A (001)-cut slab of Ag2 Ba3 Sn2 (around 8 Å in thickness, indices relative to the ordered structure's axes) was studied in DFT-r2SCAN, where its work function equals 2.58 eV.
Within r2SCAN+U, CsK2UF6 (R3) is found to have an electrons per atom (filled shells, Cs 5p) of 5.9, a band centre from the valence band top (filled shells, Cs 5p) of -10.17 eV, an electrons per atom (filled shells, K 3p) of 6.0, a band centre from the valence band top (filled shells, K 3p) of -15.04 eV, an electrons per atom (filled shells, U 6d) of 0.9 and a band centre from the valence band top (filled shells, U 6d) of -6.84 eV.
Cs2 Pa1 Pu1 S4 (P2/m, no. 10) was studied in r2SCAN+rVV10, where its plasma frequency equals 1.05 eV, its rms Fermi velocity equals 1.62 ×10⁵ m/s, its resistivity times mean free path equals 76.6 ×10⁻¹⁶ Ω m², its lowest plasma frequency equals 0.68 eV, its highest plasma frequency equals 1.43 eV and its resistivity times mean free path along best axis equals 38.1 ×10⁻¹⁶ Ω m².
Ba1 F6 Mo1 Tl1 (P-31c, no. 163) was studied in r2SCAN+U shifted to the HSE06 gap, where its refractive index at 589 nm (across c) equals 1.73 and its refractive index at 589 nm (along c) equals 1.74.
Mo2 O11 V2 (Imm2, no. 44) was studied in DFT-r2SCAN, where its electronic permittivity equals 5.19.
Within r2SCAN with HSE06 band edges, antisite gallium on the aluminum sublattice in Al3 Ga1 N4 (P-43m, no. 215) (at the allowed chemical potentials that minimize its formation energy) is found to have a formation energy with Fermi level at valence band top (charge 0) of 0.05 eV.
Ag2 B1 Ga1 O4 (I-4, no. 82) was studied in DFT-r2SCAN, where its formation energy equals -1.48 eV/atom.
Within r2SCAN+rVV10, C14H14N4 (P-1) is found to have an energy above hull of 230 meV/atom, a cohesive energy of 4.97 eV/atom and a density of 1.38 g/cm³.
Cu2ZnTiTe4 (P31) (temperature: 900, bands: hse06, carriers: holes, doping: 19) was studied in AMSET without the carriers' screening of phonons (r2SCAN's bands fitted to HSE06's, with spin-orbit coupling), where its mobility of holes at 900 K by AMSET equals 15 cm²/(V s), its mobility of holes at 900 K by AMSET along the second-best axis equals 16 cm²/(V s), its share of polar phonons in the pure crystal's scattering of holes at 900 K equals 94 %, its rate at which polar phonons scatter holes in the pure crystal at 900 K equals 73.5 per ps, its mobility with 10¹⁹ holes per cm³ at 900 K by AMSET equals 11 cm²/(V s) and its conductivity with 10¹⁹ holes per cm³ at 900 K by AMSET equals 17 S/cm.
Ag1 As1 Ge2 Se6 (C2/c, no. 15) was studied in DFT-HSE06, where its calculated least direct gap equals 1.63 eV and its calculated band gap with spin-orbit coupling equals 1.47 eV.
Within DFT-r2SCAN, NiB (Cmcm) (at 300 K) (remark: metallic, and in good metals electrons carry most of the heat; the lattice part leaves out scattering by electrons, so may be too high) is found to have an electronic thermal conductivity by Wiedemann Franz at 300 K of 75 W/(m K), a lattice thermal conductivity of 24 W/(m K), an isotopically pure lattice thermal conductivity of 26 W/(m K), a lattice thermal conductivity in 100 nm grains of 15 W/(m K), a lattice thermal diffusivity of 6.1 mm²/s, an isochoric heat capacity of 3.89 MJ/(m³ K) and a heat capacity weighted anharmonic linewidth percent of frequency of 0.94. Experiment gives NiB (Cmcm) a thermal conductivity of 21.9 W/(m K).
Tl6NpCl12 (P-1) was studied in r2SCAN+U, where its electrons per atom (filled shells, Tl 6s) equals 1.8, its band centre from the valence band top (filled shells, Tl 6s) equals -3.29 eV, its electrons per atom (filled shells, Tl 6p) equals 0.8, its electrons per atom (filled shells, Np 6d) equals 2.1, its electrons per atom (filled shells, Np 5f) equals 3.8 and its band centre from the valence band top (filled shells, Np 5f) equals -1.49 eV.